First-principles data

- NbHfSrBaO6 (F-43m): MACE-MPA-0 (machine-learned potential) cell volume (Z = 4) 572.0 Å³